[rVV10] IBr (iodine monobromide) (space group P2_1/c), at 2 GPa: volume = 33.0 Å³/atom
[DFT (r2SCAN)] Sr2RhPdZn (space group Imm2): mean Bader charge (Sr) = 1.27 e, mean Bader charge (Rh) = -1.27 e, mean Bader charge (Pd) = -1.13 e, mean Bader charge (Zn) = -0.15 e
[DFT (r2SCAN)] BaNb2O6 (barium metaniobate) (space group Pbam): formation energy = -3.12 eV/atom
[r2SCAN+rVV10] Sc3AsSe6 (space group P-1): density = 4.64 g/cm³, energy above competing phases = 5 meV/atom, cohesive energy = 4.70 eV/atom
[DFT (r2SCAN)] Li-Cd-Ga compound Li3CdGa (space group P2_1/m): wavelength (dip in reflectance) = 480 nm, reflectance (dip in reflectance) = 46 %
[DFT (r2SCAN)] rock-salt lead telluride (space group Fm-3m), neutral V_{Pb}, 32-atom cell (remark: doubtful: the moment doesn't fit the electron count, so bands are partly filled on this k-mesh): net spin moment of the cell = 0.977 μB, largest spin moment on one atom = 0.082 μB
[r2SCAN+U+rVV10] C12H20Ca2CuN6O22 (space group P-1): field gradient Vzz (Ca) = 1.49 ×10²¹ V/m², field gradient's asymmetry (Ca) = 0.84, quadrupole coupling size (Ca) = 1.47 MHz, highest NQR line (Ca) = 0.291 MHz, field gradient Vzz (Cu) = -15.0 ×10²¹ V/m², field gradient's asymmetry (Cu) = 0.28
[PBE0] sapphire (alumina), nearest-neighbor Ga_{Al}–Cu_{i} pair (remark: the host may rearrange around Ga_Al–Cu_i(-1)): transition level above valence band (+1/-1) = 6.81 eV
[r2SCANh] potassium molybdenum oxide K3MoO4 (space group Pmn2_1): formation energy = -1.96 eV/atom
[DFT (r2SCAN)] titanium oxide Ti6O (space group P-31c): vibrational free energy (50 K) = 48 meV/atom, vibrational free energy (100 K) = 46 meV/atom, vibrational free energy (200 K) = 35 meV/atom, vibrational free energy (298 K) = 15 meV/atom, vibrational free energy (600 K) = -87 meV/atom, vibrational free energy (1000 K) = -279 meV/atom
[DFT (LDA)] TiV2Mn (space group Fm-3m), on the lattice of TiV2Mo: magnetic moment = 0.00 μB/atom
[DFT (r2SCAN)] silver chromium tin sulfide Ag2Cr2SnS6 (space group C2/m): calculated band gap = 1.85 eV
[DFT (PBEsol)] LaAuSi (space group P63mc): elastic constant C33 = 97.85 GPa, elastic constant C44 = 44.96 GPa, Drude plasma energy (mean over directions) = 2.350 eV, Drude plasma energy (in the basal plane) = 2.716 eV, Drude plasma energy (along c) = 1.347 eV, resistivity times mean free path, ρλ (mean over directions) = 37.29 10⁻¹⁶ Ω m²
[DFT (r2SCAN)] yttrium iron rhodium boride Y2FeRh4B4 (space group Fmmm): interband ε2 (0.5 eV) = 24, interband ε2 (0.75 eV) = 19, interband ε2 (1 eV) = 36, interband ε2 (1.25 eV) = 35, interband ε2 (1.5 eV) = 31, interband ε2 (2 eV) = 24
[DFT (r2SCAN)] ordered Sr0.5Ca0.5CrO4 (space group I-4m2): highest phonon frequency = 1022 cm-1, highest longitudinal phonon frequency at gamma = 1022 cm-1, mean phonon frequency = 392 cm-1, Debye temperature of the mean phonon frequency = 752 K, widest phonon gap = 409 cm-1, zero point energy = 72.9 meV/atom
[DFT (r2SCAN)] cerium titanium nitride CeTi7N8 (space group Fm-3m), (100)-oriented surface: surface energy = 1.16 J/m2
[PET-OMat-S (machine-learned potential)] Ta2CN (space group P3m1) (remark: without LO-TO splitting): highest zone-center phonon = 670 cm-1
[DFT (r2SCAN)] ScRh3O6 (space group Pc): calculated least direct gap = 1.12 eV
[r2SCAN+rVV10] an amorphous solid of 80.0% TeO2, 20.0% Li2O by moles (remark: a learned potential made the glass; this method failed its lab check; its conductivities tend to be low): Allen-Feldman thermal conductivity (100 K) = 0.289 W/(m K), Allen-Feldman thermal conductivity (150 K) = 0.377 W/(m K), Allen-Feldman thermal conductivity (200 K) = 0.439 W/(m K), Allen-Feldman thermal conductivity (250 K) = 0.483 W/(m K), Allen-Feldman thermal conductivity (400 K) = 0.554 W/(m K), Allen-Feldman thermal conductivity (500 K) = 0.576 W/(m K)
[r2SCAN+rVV10] ordered CrSI0.5Cl0.5 (space group Pmm2): magnetic moment = 1.00 μB/atom
[hybrid DFT (HSE06)] NaUGeO5 (space group C2/c): calculated least direct gap = 3.91 eV
[hybrid DFT (HSE06)] Ca-Au-Ga compound CaAu8Ga2 (space group C2/m): calculated band gap = 0.00 eV
[DFT (r2SCAN)] CaRu4B4 (space group P42/n): interband ε2 (3 eV) = 18, interband ε2 (5 eV) = 8.6
[r2SCAN+rVV10] NaPS2 (space group Cc): bulk modulus = 23 GPa